{"formula": "orthorhombic sodium ozonide (NaO3)", "sg": "Imm2", "xc": "PBEsol", "density of states within about 0.2 eV of the Fermi energy [states/eV per atom]": 0.362, "mean Fermi velocity ⟨vF⟩ [10⁵ m/s]": 2.104}
{"formula": "tetragonal Sn2Cu4Sr", "sg": "I4/mcm", "case": "(1 0 1) face, 14.0 Å thick layer", "xc": "r2SCAN+SOC", "density of states within about 0.2 eV of the Fermi energy [states/eV per atom]": 0.342}
{"formula": "tetragonal SnInLa4Ge4", "sg": "P4/m", "xc": "WC", "remark": "doubtful", "density of states within about 0.2 eV of the Fermi energy [states/eV per atom]": 0.478}
{"formula": "trigonal Zr4CSb2P", "sg": "P-3m1", "xc": "OFR2", "density of states within about 0.2 eV of the Fermi energy [states/eV per atom]": 0.553}
{"formula": "monoclinic Mo2ZrSe4Te2", "sg": "Cm", "xc": "r2SCAN+rVV10", "density of states within about 0.2 eV of the Fermi energy [states/eV per atom]": 0.471}
{"formula": "tetragonal Ni3Rh", "sg": "I4/mmm", "case": "lattice parameters set to CoNi3 values", "xc": "PBEsol+SOC", "density of states within about 0.2 eV of the Fermi energy [states/eV per atom]": 1.508, "largest local spin magnetic moment μ_spin [μB]": 0.594, "largest orbital moment magnitude on any atom [μB]": 0.037}
{"formula": "tetragonal ScSrSb", "sg": "P4/nmm", "xc": "PBEsol", "density of states within about 0.2 eV of the Fermi energy [states/eV per atom]": 1.320, "polycrystalline shear modulus in the Voigt-Reuss-Hill approximation [GPa]": 26.82, "VRH Young's modulus [GPa]": 66.52, "stiffness matrix element C11 [GPa]": 79.77, "stiffness matrix element C12 [GPa]": 30.28, "stiffness matrix element C13 [GPa]": 25.73}
{"formula": "hexagonal CuNiPdY3Si3", "sg": "P-6", "case": "+1.2% equibiaxial strain in (0001)", "xc": "LDA", "density of states within about 0.2 eV of the Fermi energy [states/eV per atom]": 0.335}
{"formula": "orthorhombic AlNi4Sc", "sg": "Cmmm", "xc": "optB86b-vdW", "density of states within about 0.2 eV of the Fermi energy [states/eV per atom]": 0.583}
{"formula": "tetragonal SnLa4Se3", "sg": "I4/mmm", "case": "under uniaxial strain of -2.25% in the [110] direction, other dimensions fixed", "xc": "r²SCAN", "density of states within about 0.2 eV of the Fermi energy [states/eV per atom]": 0.418, "elastic strain energy [meV atom⁻¹]": 5.771, "axial stress under uniaxial loading (tensile positive) [GPa]": -2.655}
{"formula": "Zr2Ru3GeSi3", "sg": "Amm2", "case": "on the lattice of Zr2Ru3PdSi3", "xc": "r²SCAN", "density of states within about 0.2 eV of the Fermi energy [states/eV per atom]": 0.443}
{"formula": "triclinic PdO2F5", "sg": "P1", "case": "uniaxially strained by +2.4% along [001]", "xc": "mBEEF", "density of states within about 0.2 eV of the Fermi energy [states/eV per atom]": 0.705}
{"formula": "NbMo", "sg": "Imma", "xc": "r2SCAN+SOC", "density of states within about 0.2 eV of the Fermi energy [states/eV per atom]": 0.579, "mean Fermi velocity ⟨vF⟩ [10⁵ m/s]": 6.756}
{"formula": "tetragonal CuSiP2", "sg": "I-42d", "xc": "SCAN", "density of states within about 0.2 eV of the Fermi energy [states/eV per atom]": 0.543}
{"formula": "Fe4PtPd", "sg": "F-43m", "case": "spins up-up-down-down", "xc": "r²SCAN", "density of states within about 0.2 eV of the Fermi energy [states/eV per atom]": 0.860, "largest local spin magnetic moment μ_spin [μB]": 2.524, "energy referenced to the calculation started from parallel spins [meV per Fe atom]": 386.3}
{"formula": "tetragonal Co2YP2", "sg": "P4/nmm", "xc": "OFR2", "density of states within about 0.2 eV of the Fermi energy [states/eV per atom]": 0.504, "spin polarisation near the Fermi level [%]": 8.97, "largest local spin magnetic moment μ_spin [μB]": 0.586}